According to r2SCAN, a (01-12)-oriented rhombohedral Er2Rh3Si surface [R-3m, no. 166] (top layer half a layer of RhSi, then Er) has a work function of 3.8 eV.

According to r2SCAN, a (11-20) film of PdSe (about 11 Å thick, with Te for the outermost Se) has a work function of 4.9 eV.